Calculated properties

A neutral Sn-on-Bi antisite defect (site 1 of 2) in In12SnBi3 (P4/mmm, No. 123) (32-atom host supercell) was studied in rMS-RPBEl (remark: doubtful), where its near-Fermi-level density of states (DOS, window half-width ≈ 0.4 eV) equals 0.457 states/eV per atom.
Within HSE06, substitutional Nb on the Ta site in Ti3TaIn2 (P4/mmm, No. 123) (1-in-4 replacement) is found to have a near-Fermi-level density of states (DOS, window half-width ≈ 0.4 eV) of 0.509 states/eV per atom.